We ran r²SCAN with spin–orbit coupling on Al2SiSe [I-42d] and found that its undoped thermopower S at 900 K with relaxation time inversely proportional to the DOS is -747 μV K⁻¹. We ran r²SCAN with spin–orbit coupling on electrons in BaCu2S2 [I4/mmm] (remark: The undoped crystal's own electrons and holes change the coefficient by 10 μV/K or more up to 10¹⁹ per cm³ at 900 K, and the second set's often at heavier doping and lower temperature too. Those values hang on the gap, and on giving electrons and holes the same relaxation time. r2SCAN usually makes a gap too narrow. HSE06 gives these bands a gap of 1.45 eV) and found that its maximum power factor divided by relaxation time at 300 K is 4.7 ×10¹⁰ W/(m K² s), its maximum power factor divided by relaxation time at 600 K is 14 ×10¹⁰ W/(m K² s) and its maximum power factor divided by relaxation time at 900 K is 22 ×10¹⁰ W/(m K² s). When Ti2PdAl [P4/mmm] is calculated with r²SCAN, the mean-field estimate of the ordering temperature is 328 K and the spin wave (SW) bandwidth WSW is 508 meV. When KTlCdCl6 [P312] is calculated with r²SCAN+rVV10, the Vzz(K) is -0.40 ×10²¹ V/m², the asymmetry parameter of the electric field gradient at K is 0.00, the unsigned quadrupole coupling constant (QCC) of K is 0.576 MHz, the highest K NQR frequency is 0.288 MHz, the Vzz(Tl) is 0.125 ×10²¹ V/m² and the asymmetry parameter of the electric field gradient at Tl is 0.00. We ran r²SCAN on CoAuZn6 [P4/mmm] and found that its DOS at EF is 0.24 per eV per atom. We ran r²SCAN on BaSr2MoN4 [Pmn21] and found that its stiffness coefficient c11 is 108 GPa, its stiffness coefficient c12 is 79.8 GPa, its stiffness coefficient c13 is 71.2 GPa, its stiffness coefficient c22 is 96.9 GPa, its stiffness coefficient c23 is 53.0 GPa and its stiffness coefficient c33 is 78.0 GPa. We ran r²SCAN+rVV10 with HSE06 band edges on Li on Mg's site in Mg4TeSe2S [P-4m2] (site 2g at 0 0.5 0.15, in the growth that favours it most) (remark: further charges may be stable) and found that its formation energy for EF in the middle of the band gap is 0.33 eV. When Cu3Te2S2 [C2/m] is calculated with r²SCAN, the number of electrons in occupied 3d states per Cu atom is 9.6, the normalized first moment of the occupied Cu 3d projected density of states about EF is -2.54 eV, the number of electrons in occupied 5s states per Te atom is 1.9, the normalized first moment of the occupied Te 5s projected density of states about EF is -11.65 eV, the number of electrons in occupied 5p states per Te atom is 4.1 and the normalized first moment of the occupied Te 5p projected density of states about EF is -3.47 eV. When Mg6AuAl2 [P-62m] is calculated with r²SCAN, the PDOS(EF) of gold 5d orbitals per eV per atom of Au is 0.038 and the PDOS(EF) of aluminum 3p orbitals per eV per atom of Al is 0.71. When the (231) surface plane of WTc4 [I4/m] is calculated with r²SCAN, the specific surface energy is 2.76 J m-2. We ran r²SCAN+D3(BJ) on WZrS2Se2 [P3m1] (with the lattice vectors of WVS2Se2) and found that its lowest zone-centre optic mode frequency (negative when imaginary) is 26.88 cm-1. When Li6Co2O7 [P-1] is calculated with r²SCAN+U, the energy offset ΔE to the next same-spin valence band is 0.00 eV. We ran r²SCAN with spin–orbit coupling on electrons in In2TeSe4 [I4/m] and found that its maximum S²σ/τ at 300 K for abs(S) ≥ 100 μV/K is 7.8 ×10¹⁰ W/(m K² s) and its maximum S²σ/τ at 600 K for abs(S) ≥ 100 μV/K is 22 ×10¹⁰ W/(m K² s). We ran r²SCAN+rVV10 with HSE06 band edges on the zinc(0001)–ML platinum disulfide interface (remark: this method failed a lab check: a barrier's change between two contacts, against spectra) and found that its ΦBn is 0.631 eV and its ΦBp is 2.019 eV. When a dilute substitutional B impurity at the Si site (BSi) in epsilon-FeSi [P213] is calculated with r²SCAN, the heat of solution ΔH_sol at the solubility limit is 1.24 eV, the volume change is -4.2 Å³ per solute atom and the magnetic moment m of the solute is 0.1 Bohr magnetons. When Ca2Rh3Ir2B4 [Fmmm] is calculated with r²SCAN, the worst-axis ρ0λ is 25.5 ×10⁻¹⁶ Ω m². When Zr2V3Al [R-3m] is calculated with r²SCAN (remark: With all its spins parallel, the crystal lies 17 meV per spin above this order in r2SCAN, which is far less than in the model. So its spins don't follow the model, and none of these values can be relied on), the Weiss temperature θW is -80 K. We ran r²SCAN+U on ScUF6 [Fm-3m] and found that its μ_0M_s is 0.21 T. When TiTaMn2 [Fm-3m] (double counting: fixed, bands: r2scan, kelvin: 600) is calculated with r²SCAN+DMFT at 600 K with a fixed double counting, paramagnetic, the gap in the paramagnetic DMFT spectral function is 0.0 eV, the DMFT quasiparticle mass enhancement m*/mb is 1.25, the DMFT Sommerfeld coefficient Cel/T per formula unit is 11.3 mJ/(mol K²), the long-time local moment from DMFT is 0.18 Bohr magnetons and the instantaneous local moment from dynamical mean-field theory is 1.74 Bohr magnetons. We ran PET-OMat-S (machine-learned potential) on CoNiCuSn [Amm2] (1:1 superlattice) and found that its Debye temperature derived from elastic moduli is 351.2 K. When NH4I [Imm2] is calculated with GGA-PBEsol, the average volume per atom is 16.0 Å^3/atom. We ran r²SCAN+U on CaMg14FeO16 [Pmmm] and found that its average volume per atom is 9.7 Å^3/atom. We ran r²SCAN on TlPrMo2O8 [P4/nnc] (at 300 K) and found that its phonon frequency below which 50% of the heat is carried is 82 cm-1 and its phonon frequency below which 90% of the heat is carried is 309 cm-1. We ran r²SCAN on Zr4Mo3Tc5 [P-6m2] and found that its mass density is 9.03 g/cm³, its energy relative to competing phases is 44 meV/atom, its cohesive energy is 6.16 eV atom⁻¹ and its electronic DOS g(EF) is 1.14 per eV per atom. When Ni2ZnGe2 [P-3m1] is calculated with r²SCAN, the reflectance (λ = 450 nm) is 48 %, the reflectance (λ = 550 nm) is 55 %, the reflectance (λ = 633 nm) is 56 % and the reflectance (λ = 650 nm) is 55 %. When TiNb2CN2 [I4mm] is calculated with r²SCAN+SOC, the electronic DOS in a window of about ±0.2 eV centered on the Fermi energy is 0.365 states/eV per atom. When magnesium silicide (111) (Fm-3m) with a silicon(111) (Fd-3m) overlayer is calculated with r²SCAN+rVV10 with HSE06 band edges, the hole barrier from Si into Mg2Si is -0.111 eV and the electron barrier from Mg2Si into Si is 0.467 eV. In the lab, Mg2Si on Si shows a Schottky barrier for electrons of 0.52 eV (n-type, annealed contact). When Ga4SnSb2S [I-42m] is calculated with PET-OMAD-S (machine-learned potential), the lowest zone-centre optic mode frequency (negative when imaginary) is 51.45 cm-1, the direction-averaged lattice contribution to the thermal conductivity at 300 K is 6.884 W m⁻¹ K⁻¹, the κL (⊥ c, 300 K) is 7.402 W m⁻¹ K⁻¹, the c-axis lattice thermal conductivity at 300 K is 5.848 W m⁻¹ K⁻¹ and the direction-averaged lattice contribution to the thermal conductivity at 300 K with every element isotopically pure is 6.966 W m⁻¹ K⁻¹. We ran r²SCAN+rVV10 with HSE06 band edges on yttrium oxide (110) (Ia-3) with a sodium bromide (100) (Fm-3m) overlayer and found that its hole barrier from NaBr into Y2O3 is -0.252 eV and its electron barrier from Y2O3 into NaBr is -0.592 eV. We ran r²SCAN0 on a substitutional Bi impurity at the Fe site (BiFe) in Li2FeBr4 [Cmmm] (sublattice concentration 1/4) and found that its theoretical energy gap between occupied and unoccupied states is 1.311 eV, its total spin moment per cell is 11 Bohr magnetons and its largest local magnetic moment (spin contribution) is 3.646 Bohr magnetons. We ran strained cells' stresses (r²SCAN+rVV10) on SrPdTeO6 [P-31c] (temperature: 600, bands: hse06, carriers: electrons, doping: 19) and found that its P-wave modulus (AMSET input) is 175 GPa. We ran r²SCAN on SrLaPt4 [F-43m] and found that its interband ε2 at 3 eV is 16 and its interband ε2 at 5 eV is 8.1.